Calculated properties

When electrons in double perovskite Ba2ScTaO6 [Fm-3m, #225] is calculated with HSE06+SOC, the Seebeck coefficient S at T = 900 K and doping concentration 1e+18 cm⁻³ is -715 μV K⁻¹, the Seebeck coefficient S at T = 900 K and doping concentration 1e+19 cm⁻³ is -517 μV K⁻¹, the Seebeck coefficient S at T = 900 K and doping concentration 1e+20 cm⁻³ is -323 μV K⁻¹ and the Seebeck coefficient S at T = 900 K and doping concentration 1e+21 cm⁻³ is -153 μV K⁻¹.